Calculated properties

SnInSeS in R3m | DFT-r2SCAN | formation enthalpy -0.37 eV atom⁻¹